Computed values

- PtTe₂/BiITe van der Waals heterostructure: r2SCAN+rVV10 (remark: unreliable, as it has next to no gap) interlayer adhesion energy 13.2 meV/Å², van der Waals gap 3.70 Å, interfacial dipole step ΔV -0.0119 eV